| formula | space group | system | functional | remark | result |
|---|---|---|---|---|---|
| hexagonal Hf₆CuGa₂ | P6̄2m | - | r²SCAN | - | density of states at the Fermi level with spin-orbit coupling 0.73 per eV per atom |
| TaVWRu | P4mm | -4.5% uniaxial strain along [110], other dimensions held | HSE | - | calculated bandgap energy 0.00 eV |
| tetragonal KN3 | I4/mcm | - | HSE | - | calculated direct band gap 5.513 eV |
| monoclinic NaOsOCl₄ | C2/m | - | HSE | - | calculated monolayer energy gap 1.62 eV |
| trigonal HfPtSSe₃ | P3m1 | - | rVV10 | without LO-TO splitting | ω_max(Γ) 284 1/cm |
| trigonal BiGaTeO₆ | P312 | - | r²SCAN | - | electron density-of-states effective mass 0.54 m_0; effective conduction band density of states (300 K) 1e+19 per cm³; energy offset of the second conduction band from the first 1.73 eV; hole effective mass 0.67 m_0; mdh* 1.0 m_0; VB effective density of states at 300 K 2.7e+19 per cm³ |
| tetragonal Ba₂OSe | P4/nmm | p-type transport | HSE06+SOC | - | Seebeck coefficient at 300 K and a carrier concentration of 1e+18 cm⁻³ 608 μV K⁻¹; Seebeck coefficient at 300 K and a carrier concentration of 1e+19 cm⁻³ 410 μV K⁻¹; Seebeck coefficient at 300 K and a carrier concentration of 1e+20 cm⁻³ 221 μV K⁻¹; Seebeck coefficient at 300 K and a carrier concentration of 1e+21 cm⁻³ 82 μV K⁻¹ |
| trigonal NiPdAl₃ | P3m1 | (0001) surface plane | the study of adsorption in HSE06 (starting from r2SCAN's structures) | - | E_ads of CO (HSE06) -1.12 eV |